* zircon (ZrSiO<sub>4</sub>), N replacing O adjacent to Y replacing Zr: HSE06 (remark: N_O–Y_Zr(+4) may not be converged; the host may rearrange around N_O–Y_Zr(+4); N_O(+5) can rearrange into a lower defect; N_O(+5) may not be converged; the host may rearrange around N_O(+5)) association energy (energy cost of separating the pair) for N<sub>O</sub><sup>5+</sup> + Y<sub>Zr</sub><sup>1-</sup> ⇌ (N<sub>O</sub>–Y<sub>Zr</sub>)<sup>4+</sup> 1.90 eV
* monoclinic hafnium(IV) oxide, Zr replacing Hf adjacent to the Hf vacancy: HSE06 (remark: Zr_Hf–v_Hf(-4) may not be converged; v_Hf(-4) may not be converged) association energy (energy cost of separating the pair) for Fermi energy at mid-gap 0.09 eV, association energy (energy cost of separating the pair) for Fermi energy at the conduction band edge -0.01 eV
* GaAs (gallium monoarsenide), O replacing As adjacent to Sn replacing Ga: HSE06 association energy (energy cost of separating the pair) for Fermi energy at the valence band edge -0.35 eV, association energy (energy cost of separating the pair) for Fermi energy at mid-gap 0.57 eV, association energy (energy cost of separating the pair) for neutral defects 1.61 eV
* α-quartz SiO2 (space group P3221), interstitial F next to interstitial F: r²SCAN (remark: F_i can rearrange into a lower defect) association energy (energy cost of separating the pair) for F<sub>i</sub><sup>1-</sup> + F<sub>i</sub><sup>1-</sup> ⇌ (F<sub>i</sub>–F<sub>i</sub>)<sup>2-</sup> -0.34 eV
* ZnO (zinc monoxide), Cl replacing O adjacent to N replacing O: HSE06 association energy (energy cost of separating the pair) for Fermi energy at mid-gap 0.36 eV, association energy (energy cost of separating the pair) for Fermi energy at the conduction band edge 0.49 eV, association energy (energy cost of separating the pair) for neutral defects 1.63 eV
* 4H-carborundum (space group P6<sub>3</sub>mc, hexagonal), Al replacing Si adjacent to N replacing C: HSE06 association energy (energy cost of separating the pair) for Al<sub>Si</sub><sup>1-</sup> + N<sub>C</sub><sup>1+</sup> ⇌ (Al<sub>Si</sub>–N<sub>C</sub>)<sup>0</sup> 1.06 eV
* GaN (gallium mononitride), Fe replacing Ga adjacent to Zn replacing Ga: r²SCAN association energy (energy cost of separating the pair) for Fe<sub>Ga</sub><sup>0</sup> + Zn<sub>Ga</sub><sup>0</sup> ⇌ (Fe<sub>Ga</sub>–Zn<sub>Ga</sub>)<sup>0</sup> 0.46 eV, association energy (energy cost of separating the pair) for Fe<sub>Ga</sub><sup>0</sup> + Zn<sub>Ga</sub><sup>1-</sup> ⇌ (Fe<sub>Ga</sub>–Zn<sub>Ga</sub>)<sup>1-</sup> 0.04 eV
* hexagonal lanthanum sesquioxide (space group P-3m1, trigonal), O vacancy adjacent to the O vacancy: HSE06 (remark: a level of v_O(-1) may be missing) association energy (energy cost of separating the pair) for V<sub>O</sub><sup>1-</sup> + V<sub>O</sub><sup>0</sup> ⇌ (V<sub>O</sub>–V<sub>O</sub>)<sup>1-</sup> -0.12 eV
* ordered Hf<sub>0.5</sub>Zr<sub>0.5</sub>O<sub>2</sub> (space group Pc, monoclinic), Al replacing Hf adjacent to Ga replacing Hf, alloy with ordered site occupancy: PBE0 (remark: some electrons of Al_Hf–Ga_Hf(-4) may be the host's own; Al_Hf–Ga_Hf(-4) may not be converged; some electrons of Ga_Hf(-3) may be the host's own; the host may rearrange around Ga_Hf(-3)) association energy (energy cost of separating the pair) for Al<sub>Hf</sub><sup>1-</sup> + Ga<sub>Hf</sub><sup>3-</sup> ⇌ (Al<sub>Hf</sub>–Ga<sub>Hf</sub>)<sup>4-</sup> 0.26 eV
* c-boron nitride, N vacancy adjacent to H at an interstitial site: r²SCAN (remark: the atom fills the vacancy; v_N–H_i can rearrange into a lower defect; v_N can rearrange into a lower defect) association energy (energy cost of separating the pair) for V<sub>N</sub><sup>1+</sup> + H<sub>i</sub><sup>1+</sup> ⇌ (V<sub>N</sub>–H<sub>i</sub>)<sup>2+</sup> 3.31 eV
* beta-Si3N4 (space group P63/m), Hf on Si's site next to O on N's site: PBE0 (remark: the host may rearrange around Hf_Si–O_N(-1); the host may rearrange around O_N(-1)) association energy (energy cost of separating the pair) for Hf<sub>Si</sub><sup>0</sup> + O<sub>N</sub><sup>1-</sup> ⇌ (Hf<sub>Si</sub>–O<sub>N</sub>)<sup>1-</sup> 1.01 eV
* monoclinic zirconium(IV) oxide, N replacing O adjacent to Si replacing Zr: r²SCAN (remark: N_O–Si_Zr(+4) has rearranged away from the named sites) association energy (energy cost of separating the pair) for N<sub>O</sub><sup>4+</sup> + Si<sub>Zr</sub><sup>0</sup> ⇌ (N<sub>O</sub>–Si<sub>Zr</sub>)<sup>4+</sup> 2.19 eV
* InGaZnO4 (space group P2/m), vacancy of In next to a vacancy of O, an ordered alloy: HSE06 association energy (energy cost of separating the pair) for V<sub>In</sub><sup>2-</sup> + V<sub>O</sub><sup>2+</sup> ⇌ (V<sub>In</sub>–V<sub>O</sub>)<sup>0</sup> 2.25 eV, association energy (energy cost of separating the pair) for V<sub>In</sub><sup>3-</sup> + V<sub>O</sub><sup>2+</sup> ⇌ (V<sub>In</sub>–V<sub>O</sub>)<sup>1-</sup> 2.62 eV
* cubic CaF<sub>2</sub> (calcium difluoride) (space group Fm-3m, cubic), La replacing Ca adjacent to Na replacing Ca: PBE0 (remark: the host may rearrange around La_Ca–Na_Ca(-2); the host may rearrange around La_Ca(-1)) association energy (energy cost of separating the pair) for La<sub>Ca</sub><sup>1-</sup> + Na<sub>Ca</sub><sup>1-</sup> ⇌ (La<sub>Ca</sub>–Na<sub>Ca</sub>)<sup>2-</sup> -0.25 eV
* beta-Ga2O3 (space group C2/m), Be on Ga's site next to Zr on Ga's site: HSE06 association energy (energy cost of separating the pair) for Be<sub>Ga</sub><sup>0</sup> + Zr<sub>Ga</sub><sup>1+</sup> ⇌ (Be<sub>Ga</sub>–Zr<sub>Ga</sub>)<sup>1+</sup> 0.10 eV, association energy (energy cost of separating the pair) for Be<sub>Ga</sub><sup>1-</sup> + Zr<sub>Ga</sub><sup>1+</sup> ⇌ (Be<sub>Ga</sub>–Zr<sub>Ga</sub>)<sup>0</sup> 0.62 eV
* InP (indium monophosphide), P antisite on the In site adjacent to Se replacing P: r²SCAN association energy (energy cost of separating the pair) for P<sub>In</sub><sup>1+</sup> + Se<sub>P</sub><sup>1+</sup> ⇌ (P<sub>In</sub>–Se<sub>P</sub>)<sup>2+</sup> -0.06 eV, association energy (energy cost of separating the pair) for P<sub>In</sub><sup>0</sup> + Se<sub>P</sub><sup>1+</sup> ⇌ (P<sub>In</sub>–Se<sub>P</sub>)<sup>1+</sup> 0.73 eV
* zinc-blende Si<sub>0.5</sub>Ge<sub>0.5</sub> (space group F-43m, cubic), C replacing Si adjacent to C replacing Si, alloy with ordered site occupancy: r²SCAN (remark: C_Si–C_Si can rearrange into a lower defect; C_Si(0) can rearrange into a lower defect) association energy (energy cost of separating the pair) for C<sub>Si</sub><sup>0</sup> + C<sub>Si</sub><sup>0</sup> ⇌ (C<sub>Si</sub>–C<sub>Si</sub>)<sup>0</sup> -0.16 eV
* α-aluminum(III) oxide, N replacing O adjacent to Cu at an interstitial site: HSE06 (remark: the host may rearrange around N_O–Cu_i(-2); the host may rearrange around Cu_i(-1)) association energy (energy cost of separating the pair) for N<sub>O</sub><sup>1-</sup> + Cu<sub>i</sub><sup>1-</sup> ⇌ (N<sub>O</sub>–Cu<sub>i</sub>)<sup>2-</sup> 0.28 eV
* AlN (aluminium nitride), Ge replacing Al adjacent to H at an interstitial site: HSE06 association energy (energy cost of separating the pair) for Ge<sub>Al</sub><sup>1+</sup> + H<sub>i</sub><sup>1+</sup> ⇌ (Ge<sub>Al</sub>–H<sub>i</sub>)<sup>2+</sup> -0.51 eV, association energy (energy cost of separating the pair) for Ge<sub>Al</sub><sup>1+</sup> + H<sub>i</sub><sup>1-</sup> ⇌ (Ge<sub>Al</sub>–H<sub>i</sub>)<sup>0</sup> 0.57 eV, association energy (energy cost of separating the pair) for Ge<sub>Al</sub><sup>1-</sup> + H<sub>i</sub><sup>1-</sup> ⇌ (Ge<sub>Al</sub>–H<sub>i</sub>)<sup>2-</sup> -0.11 eV
* HfSiO4 (space group I41/amd), P on Si's site next to interstitial H: r²SCAN (remark: some electrons of P_Si–H_i(-4) may be the host's own; some electrons of P_Si(-3) may be the host's own) association energy (energy cost of separating the pair) for P<sub>Si</sub><sup>3-</sup> + H<sub>i</sub><sup>1-</sup> ⇌ (P<sub>Si</sub>–H<sub>i</sub>)<sup>4-</sup> -0.16 eV
* bixbyite diindium trioxide (space group Ia-3, cubic), Ti replacing In adjacent to Zn replacing In: r²SCAN association energy (energy cost of separating the pair) for Ti<sub>In</sub><sup>1+</sup> + Zn<sub>In</sub><sup>0</sup> ⇌ (Ti<sub>In</sub>–Zn<sub>In</sub>)<sup>1+</sup> 0.21 eV, association energy (energy cost of separating the pair) for Ti<sub>In</sub><sup>1+</sup> + Zn<sub>In</sub><sup>1-</sup> ⇌ (Ti<sub>In</sub>–Zn<sub>In</sub>)<sup>0</sup> 0.47 eV
* α-SnO (space group P4/nmm), Ga on Sn's site next to Ga on Sn's site: r²SCAN association energy (energy cost of separating the pair) for Ga<sub>Sn</sub><sup>1-</sup> + Ga<sub>Sn</sub><sup>1-</sup> ⇌ (Ga<sub>Sn</sub>–Ga<sub>Sn</sub>)<sup>2-</sup> -0.19 eV
* Si2N2O (space group Cmc21), vacancy of N next to a vacancy of Si: PBE0 (remark: v_N–v_Si(-1) can rearrange into a lower defect; v_N–v_Si can rearrange into a lower defect; v_N can rearrange into a lower defect; the host may rearrange around v_Si(-2); v_Si can rearrange into a lower defect) association energy (energy cost of separating the pair) for V<sub>N</sub><sup>1+</sup> + V<sub>Si</sub><sup>2-</sup> ⇌ (V<sub>N</sub>–V<sub>Si</sub>)<sup>1-</sup> 5.16 eV